Simulation summary

According to r²SCAN+rVV10, the hexagonal magnesium(10-10)/orthorhombic distrontium silicide (100) interface (remark: this method failed a lab check: work of separation) has an ideal work of separation of 0.95 J m⁻².
According to GGA-PBEsol, trizinc diantimonide [P-3m1] has a density of states within about 0.2 eV of the Fermi energy of 0.315 states/eV per atom.
According to r2SCAN meta-GGA, Pd3AuGa4 [R3] has an occupation n_4d per Pd atom of 9.3, an EF-referenced center of mass of the occupied Pd 4d partial DOS of -3.88 eV, an occupation n_5d per Au atom of 9.5, an EF-referenced center of mass of the occupied Au 5d partial DOS of -5.82 eV, an occupation n_4s per Ga atom of 1.1 and an EF-referenced center of mass of the occupied Ga 4s partial DOS of -7.15 eV.
At the r2SCAN meta-GGA level, ordered CuAlSe1.5S0.5 [C2] shows a distance to the convex hull of 4 meV per atom, a cohesive energy Ec of 3.99 eV per atom and a density of 4.50 g/cc.
According to HSEsol, a nanosheet of germanium monoxide [Pca21] (1 layer) has a theoretical band gap Eg of 4.27 eV.
At the r2SCAN meta-GGA level, Ti2O [Pbcn] shows a shear modulus μ of 123 GPa and a Young's modulus E of 305 GPa.
At the r2SCAN meta-GGA level, SrPt2In [Pmma] shows an imaginary part of the dielectric constant due to interband transitions at 3 eV of 8.8 and an imaginary part of the dielectric constant due to interband transitions at 5 eV of 4.6.
At the r2SCAN meta-GGA level, TmCoSi2 [Cmcm] shows a median phonon energy weighted by contribution to the resistivity at 77 K of 13 meV.
According to r²SCAN+U, Cu3GeO4 [I-42m] has a net magnetization of 0.12 μB/atom.
At the r2SCAN meta-GGA level, Ni3Cu [Pnma] shows a heat of formation of 0.06 eV per atom.
At the r2SCAN meta-GGA level, Sr3Ga2Si3 [Cmcm] shows an unscreened Drude plasma energy of 2.66 eV, a lowest principal unscreened plasma frequency of 1.91 eV, a lowest plasmon energy of 12.67 eV, a solar absorptance αs (opaque) of 54 %, a visible transmittance T_vis at a film thickness of 10 nm of 32 % and a hyperbolic bandwidth of 0.00 eV.
At the r²SCAN+rVV10 level, amorphous Sb-Se-Ge (33 at.% Se and 29 at.% Ge, balance Sb) (remark: a learned potential made the glass; this method failed its lab check; its conductivities tend to be low) shows an Allen-Feldman thermal conductivity at 100 K of 0.153 W/mK, an Allen-Feldman thermal conductivity at 150 K of 0.160 W/mK, an Allen-Feldman thermal conductivity at 200 K of 0.164 W/mK, an Allen-Feldman thermal conductivity at 250 K of 0.165 W/mK, an Allen-Feldman thermal conductivity at 400 K of 0.167 W/mK and an Allen-Feldman thermal conductivity at 500 K of 0.167 W/mK.